DFT results

With DFT (r2SCAN), we obtain for the (001) surface of Fe3Co4Ge in P4/mmm a surface energy of 2.4 J/m².